DFT (PBEsol) gives rhombohedral Zn2HgMg2Te5 in R3m, no. 160 a cell volume V (hexagonal axes) of 940.5 Å³ and a number of atoms in the cell of 30.
DFT (r2SCAN) gives monoclinic Hf3NiCoSi4 in Cm, no. 8 a cell volume V of 267.7 Å³ and a number of atoms in the cell of 18.
hybrid DFT (HSE06) gives monoclinic HgMgS2 in Cm, no. 8 a cell volume V of 387.5 Å³ and a number of formula units Z of 4.
DFT (PBEsol) predicts that cubic NaFr2AsBr6 in Fm-3m, no. 225 has a cell volume V (Z = 4) of 1350 Å³ and a volume per atom of 33.76 Å³.
revTPSS gives rock-salt hafnium mononitride in Fm-3m, no. 225 a cell volume V of 91.82 Å³, a number of formula units Z of 4 and a volume per atom of 11.48 Å³.
DFT (r2SCAN) gives orthorhombic ScY2Ge2 in Immm, no. 71 a cell volume V (Z = 2) of 231.9 Å³.
DFT (PBE) predicts that cubic silicon dioxide in P213, no. 198 has a cell volume V (24 atoms) of 378.9 Å³ and a volume per atom of 15.79 Å³.
DFT (PBEsol) gives rhombohedral Al5NP4 in R3m, no. 160 a cell volume V (hexagonal axes) of 549.8 Å³ and a number of formula units Z of 3.